Formula, Space group, Case, Functional, Result
monoclinic calcium copper rhodium oxide (Ca3CuRhO6), C2/c, at 600 K, r2SCAN, cubic anharmonic force as a percentage of the harmonic force at classical thermal displacements 23; percentage contribution of four-phonon processes to the scattering of heat-carrying phonons 13; percentage of κ_lat carried by phonon coherences 31
orthorhombic calcium indium antimonide (Ca5In2Sb6), Pbam, at 600 K, r²SCAN+rVV10, cubic anharmonic force as a percentage of the harmonic force at classical thermal displacements 29; percentage contribution of four-phonon processes to the scattering of heat-carrying phonons 14; percentage of κ_lat carried by phonon coherences 25
tetragonal nickel aluminum oxide (NiAl2O4), P4122, at 600 K, r²SCAN+U, cubic anharmonic force as a percentage of the harmonic force at classical thermal displacements 19; percentage contribution of four-phonon processes to the scattering of heat-carrying phonons 4; percentage of κ_lat carried by phonon coherences 7
monoclinic AsFO4Th, C2/m, at 300 K, r2SCAN, cubic anharmonic force as a percentage of the harmonic force at classical thermal displacements 15
rhombohedral HfO6Se2, R3, at 300 K, r²SCAN+rVV10, cubic anharmonic force as a percentage of the harmonic force at classical thermal displacements 15; percentage contribution of four-phonon processes to the scattering of heat-carrying phonons 23; percentage of κ_lat carried by phonon coherences 12
trigonal P2Pd3S8, P-3m1, at 300 K, r²SCAN+rVV10, cubic anharmonic force as a percentage of the harmonic force at classical thermal displacements 18; percentage contribution of four-phonon processes to the scattering of heat-carrying phonons 8; percentage of κ_lat carried by phonon coherences 3
triclinic AgO4S, P-1, at 300 K, r2SCAN, cubic anharmonic force as a percentage of the harmonic force at classical thermal displacements 14
rhombohedral yttrium indium selenide (YInSe3), R3m, at 600 K, r²SCAN+rVV10, cubic anharmonic force as a percentage of the harmonic force at classical thermal displacements 28; percentage contribution of four-phonon processes to the scattering of heat-carrying phonons 19; percentage of κ_lat carried by phonon coherences 3